With r2SCAN, we obtain for SrCa2IrO5 in Immm a shear modulus of 63.2 GPa, a Young's modulus of 165 GPa, a Poisson ratio of 0.30, a density of 6.03 g/cm³, a hydrostatic bulk modulus of 138 GPa and a universal anisotropy index of 2.8.
Calculations on TiRh5In4 in P4/mmm, tetragonal with r2SCAN yield a shear modulus of 51.9 GPa, a Young's modulus of 142 GPa, a Poisson ratio of 0.37, a density of 10.5 g/cm³, a hydrostatic bulk modulus of 175 GPa and a universal anisotropy index of 3.0.
Calculations on C15 ZrMo2 in Fd-3m, cubic with r2SCAN yield a shear modulus of 60 GPa and a Young's modulus of 165 GPa. Experimentally, it has a shear modulus of 66.1 GPa (C15 Laves, polycrystal, sample with 5% Mo, corrected for porosity, ultrasonic pulse-echo).
Calculations on Ti3Rh2Zn3 in P-62m, hexagonal with r2SCAN yield a shear modulus of 55.0 GPa, a Young's modulus of 146 GPa, a Poisson ratio of 0.33, a density of 7.35 g/cm³, a hydrostatic bulk modulus of 141 GPa and a universal anisotropy index of 0.04.
With r2SCAN, we obtain for ZnMnCr4Se8 in F-43m a shear modulus of 33.0 GPa, a Young's modulus of 86.6 GPa, a Poisson ratio of 0.31, a density of 5.36 g/cm³, a hydrostatic bulk modulus of 76.5 GPa and a universal anisotropy index of 0.29.
Calculations on Nb2Co3Pt4 in C2/m, monoclinic with r2SCAN yield a shear modulus of 97.5 GPa, a Young's modulus of 257 GPa, a Poisson ratio of 0.32, a density of 14.6 g/cm³, a hydrostatic bulk modulus of 231 GPa and a universal anisotropy index of 1.6.
Calculations on Au3Al in Immm, orthorhombic with r2SCAN yield a shear modulus of 27.8 GPa, a Young's modulus of 78.0 GPa, a Poisson ratio of 0.40, a density of 15.2 g/cm³, a hydrostatic bulk modulus of 131 GPa and a universal anisotropy index of 2.8.
With r2SCAN+rVV10, we obtain for K6OTe2 in P-3m1 a shear modulus of 12 GPa and a Young's modulus of 31 GPa.
Calculations on PdSiS3 in C2/m, monoclinic with r2SCAN+rVV10 yield a shear modulus of 13 GPa and a Young's modulus of 34 GPa.
Calculations on DyNi12B6 in R-3m, rhombohedral with r2SCAN yield a shear modulus of 106 GPa, a Young's modulus of 273 GPa, a Poisson ratio of 0.29, a density of 8.28 g/cm³, a hydrostatic bulk modulus of 216 GPa and a universal anisotropy index of 0.19.
Calculations on Pd4PtBi in C2/m with r2SCAN yield a shear modulus of 34.8 GPa, a Young's modulus of 97.6 GPa, a Poisson ratio of 0.40, a density of 14 g/cm³, a hydrostatic bulk modulus of 166 GPa and a universal anisotropy index of 1.5.
With r2SCAN, we obtain for Cu2HgSnSe3S in Cm, monoclinic a shear modulus of 22.2 GPa, a Young's modulus of 59.5 GPa, a Poisson ratio of 0.34, a density of 6.24 g/cm³, a hydrostatic bulk modulus of 62.5 GPa and a universal anisotropy index of 0.91.